DFT results

Rh2Se in Cmcm / r2SCAN+rVV10 / ρ × λ (worst axis) 242 ×10⁻¹⁶ Ω m²
Rb<sub>3</sub>Nb(O<sub>2</sub>)<sub>4</sub> in I-42m, No. 121 / r2SCAN meta-GGA (remark: signs depend on the cell's orientation) / ionic contribution to the electro-optic coefficient r<sub>63</sub> 1.39 pm/V / ionic contribution to the electro-optic coefficient r<sub>41</sub> -0.05 pm/V
AlW4Se8 in F-43m / r2SCAN meta-GGA / saturation magnetization 0.043 T
BaP3 in C2/m, C on P's site, site 4i at 0.41 0 0.02 / r2SCAN+rVV10 with HSE06 band edges / luminescence band width at 300 K for capture of a hole by the defect with charge -1 0.32 eV
C<sub>16</sub>Cl<sub>6</sub>F<sub>4</sub> in P2<sub>1</sub>/c, No. 14 / r2SCAN+rVV10 / d<sub>NN</sub>(C–F) 1.33 Å / shortest C–C bond length 1.37 Å / d<sub>NN</sub>(C–Cl) 1.71 Å
W4NiSi8P16 in R3m, no spin / r2SCAN+rVV10 / mass per unit volume 4.84 g/cm³ / cohesive energy of the solid 4.89 eV atom⁻¹
Pt<sub>2</sub>Rh<sub>2</sub>CuAl<sub>3</sub> in Pmm2, No. 25, (2+2) SL / r2SCAN meta-GGA / mean interatomic distance between platinum and its 8 nearest neighbouring atoms 2.627 Å
Fe4Pd5Cu in P4/mmm / r2SCAN meta-GGA / L* 82 / color coordinate a* 0.00 / b* (CIELAB color) 2 / CIE 1976 a,b chroma 2
Mg<sub>5</sub>SSe<sub>4</sub> in Immm, No. 71, +1.2% strain applied along the [010] axis / WC / calculated band-gap energy 1.8 eV
2H-CuScO<sub>2</sub> in P6<sub>3</sub>/mmc, No. 194, fluorine incorporated on the oxygen sublattice (FO), under the most favorable growth conditions for the defect / r2SCAN with HSE06 band edges (remark: further charges may be stable) / E<sub>f</sub>(q = +1, E<sub>F</sub> = E<sub>VBM</sub>) 0.30 eV / E<sub>f</sub>(q = 0, E<sub>F</sub> = E<sub>VBM</sub>) 2.88 eV / E<sub>f</sub>(q = -1, E<sub>F</sub> = E<sub>VBM</sub>) 5.32 eV
Mg3CdSe2Te2 in R3m / PET-MAD-S 1.6 (machine-learned potential) / frequency of the lowest Γ-point optical mode (negative values denote imaginary frequencies) 31.90 cm^-1
HfFeGaH in P4/nmm, No. 129 / DFT (PBEsol) / bulk modulus B<sub>0</sub> 156 GPa